Q: What does r2SCAN give for C2KO6Sc (space group R-3m)?
A: The cell volume V (hexagonal axes) is 382.5 Å³, the number of atoms in the cell is 30 and the volume per atom is 12.75 Å³.